Simulation summary

Nd2Ti2O5S2 [I4/mmm] / r2SCAN+SOC (remark: The undoped crystal's own electrons and holes change the coefficient by 10 μV/K or more up to 10¹⁸ per cm³ at 900 K, and the second set's often at heavier doping and lower temperature too. Those values hang on the gap, and on giving electrons and holes the same relaxation time. r2SCAN usually makes a gap too narrow. In the DFT code and without spin-orbit coupling, HSE06 gives these bands a gap of 2.02 eV) / intrinsic S at 600 K 12 uV/K / intrinsic S at 900 K -62 uV/K
YPtSi (yttrium platinum silicide) [P-6m2] / r²SCAN / Y-site V_zz -2.68 ×10²¹ V/m² / EFG asymmetry parameter η at the Y site 0.00 / Si-site V_zz 2.25 ×10²¹ V/m² / EFG asymmetry parameter η at the Si site 0.00